formula & space group & method & result \\
\hline
Al2SiO & I-42d & PET-OMAD-S (machine-learned potential) & conventional cell volume (16 atoms) 247.4 Å³ \\
C4NbTaTi2 & P4mm & HISS & unit cell volume 83.63 Å³; number of formula units Z 1 \\
barium indium oxide (Ba2In2O5) & P2_1/c & HSE06 & unit cell volume 411.6 Å³; number of atoms in the cell 18 \\
CsCl-type zirconium cobalt & - & r2SCAN+rVV10 & unit cell volume 32.72 Å³; number of formula units Z 1 \\
CoGePdSi & Pm & LDA & cell volume (8 atoms) 105.5 Å³ \\
Cu7Ga3Th2 & P2/m & r2SCAN & unit cell volume (12 atoms) 191.5 Å³ \\
chromium(III) nitride (CrN) & P-6m2 & PET-OMat-S (machine-learned potential) & unit cell volume (Z = 1) 16.12 Å³ \\
dolomite CaMgC2O6 & R-3 & PBEsol & unit-cell volume (hexagonal axes, 30 atoms) 318.7 Å³ \\
InAlSe2 & C2/m & PBEsol & unit-cell volume (16 atoms) 451.6 Å³ \\
In2Te & P-3m1 & r2SCAN+rVV10 & unit cell volume (Z = 1) 90.42 Å³ \\
Ni3Pt & R-3m & r2SCAN & unit-cell volume (hexagonal axes, 12 atoms) 142.7 Å³ \\
magnesium boronitride (Mg3BN3) & P4/mmm & r2SCAN & unit-cell volume 74.29 Å³; number of formula units Z 1 \\
MgCaTe2 & P4/mmm & PBEsol+D3 & cell volume V (Z = 1) 114.1 Å³; volume per atom 28.53 Å³ \\
cubic magnesium fluorozirconate & - & PBE & cell volume V 525.1 Å³; number of atoms in the cell 32 \\
BaCa2N8Sr & P2 & SevenNet-l3i5 (machine-learned potential) & cell volume 185.3 Å³; number of atoms in the cell 12 \\
Sc3CoPt2 & P4/mmm & BLYP & unit-cell volume 107.5 Å³; number of formula units Z 1; volume per atom 17.92 Å³ \\
K4CrO4 & P-1 & r2SCAN+U & unit cell volume 329.9 Å³; number of formula units Z 2; volume per atom 18.33 Å³ \\
AlAu2 & I4/mcm & SevenNet-0 (machine-learned potential) & volume of the conventional unit cell (12 atoms) 223.7 Å³ \\
distrontium silicate (Sr2SiO4) & I4/mmm & WC & unit cell volume (14 atoms) 167.7 Å³ \\
platinum diantimonide (PtSb2) & P-3m1 & LDA & unit-cell volume (Z = 1) 68.89 Å³ \\
Ba2Cl9Sr3 & C2 & r2SCAN+rVV10 & cell volume V 878.1 Å³; number of atoms in the cell 28 \\
plutonium(III) fluoride (PuF3) & P6_3/mmc & PBEsol & unit cell volume 102.1 Å³; number of atoms in the cell 8 \\
BaO9Sr2Zr3 & P-3m1 & PBE & conventional cell volume (15 atoms) 220.8 Å³ \\
rutile-type iridium(IV) oxide & - & LDA & conventional cell volume (6 atoms) 61.66 Å³ \\